DFT-r2SCAN run on monoclinic Cu₅Ge₂Se₇ (space group No. 5) finished: volume per atom = 21.3 A^3/atom
r2SCAN+D3(BJ) run on monoclinic Cd₃HgO₄ (space group No. 10) finished: volume per atom = 13.2 A^3/atom
DFT-r2SCAN run on monoclinic Cu₃O₄ (space group No. 14) finished: volume per atom = 10.1 A^3/atom
DFT-HSE06 run on trigonal La₂S₂Te (space group No. 164) finished: volume per atom = 30.2 A^3/atom
rVV10 run on trigonal NiSbTe (space group No. 156) finished: volume per atom = 23.8 A^3/atom
MACE-MPA-0 (machine-learned potential) run on monoclinic Pb₆SnS₃Se₄ (space group No. 8) finished: volume per atom = 28.7 A^3/atom
r2SCAN+U+rVV10 run on rhombohedral CaNiF₆ (space group No. 148) finished: volume per atom = 12.3 A^3/atom
DFT-r2SCAN run on Fe3Co4Ge (space group Im-3m) finished: volume per atom = 11.6 A^3/atom
DFT-HSE06 run on TiNiSi3 (space group Cmmm) finished: volume per atom = 14.0 A^3/atom
BEEF-vdW run on tetragonal Fe₂InO (space group No. 141) (remark: not the ground state) finished: volume per atom = 17.1 A^3/atom
DFT-r2SCAN run on triclinic CuSn(BO₃)₂ (space group No. 2) finished: volume per atom = 9.7 A^3/atom
PET-OMat-S (machine-learned potential) run on Au3Cu7 (space group C2/m) finished: volume per atom = 13.7 A^3/atom